Calculated properties

Formula; Functional; Result
Be in 25 nm of Ga22In14N36; VASP (PBE+U); "level above the valence edge 0.7638 eV; log10 of the SRH lifetime -8.42 s; log10 of the internal quantum efficiency at 10 A/cm² -1.59 %"
arsenic in GaN; VASP (HSE06 on PBE+U geometries); "level above the valence edge 0.5868 eV; barrier to hole capture 0.0719 eV; luminescence energy 2.40 eV; radiative electron capture coefficient 6.06 10⁻¹³ cm³/s"
Ga21In15N36:Be (10 nm thick); VASP (HSE06 on PBE+U geometries); "level above the valence edge 0.8785 eV; log10 of the SRH lifetime -9.30 s; log10 of the internal quantum efficiency at 10 A/cm² -2.26 %"
Ga19In17N36:Ba (10 nm thick); VASP (PBE); "level above the valence edge 0.6657 eV; log10 of the SRH lifetime -3.82 s; log10 of the internal quantum efficiency at 10 A/cm² 1.91 %"